Computed values

Q: What does an index that was given by hand give for C₃S₂Ta₄ (P3̄m1) (gap: HSE06, wavelength: 248, period: 100, width: 30, height: 150) (remark: with an index that was given by hand)?
A: The polarization extinction ratio (PER) of the wire grid at 248 nm is 55.7 dB, the TM transmittance of the wire-grid polarizer at 248 nm is 41 %, the index of refraction of the film at 248 nm is 2.78 and the Im(ñ) of the film at 248 nm is 1.65.

Q: What does Meep, on r2SCAN with the gap of HSE06 give for AgLaO₆Ti₂ (R32)?
A: The polarization extinction ratio (PER) of the wire grid at 248 nm is 24.0 dB and the TM transmittance of the wire-grid polarizer at 248 nm is 49 %.

Q: What does Meep, on r2SCAN give for L11 CuNi (R3̄m)?
A: The polarization extinction ratio (PER) of the wire grid at 248 nm is 20.0 dB and the TM transmittance of the wire-grid polarizer at 248 nm is 44 %.

Q: What does Meep, on r2SCAN with the gap of HSE06 give for PuO3 (C2/c)?
A: The polarization extinction ratio (PER) of the wire grid at 248 nm is 15.4 dB and the TM transmittance of the wire-grid polarizer at 248 nm is 59 %.

Q: What does Meep, on r2SCAN with the gap of HSE06 give for Aurivillius-phase Bi₂O₉SrTa₂ (Cmc2₁)?
A: The polarization extinction ratio (PER) of the wire grid at 248 nm is 6.3 dB and the TM transmittance of the wire-grid polarizer at 248 nm is 78 %.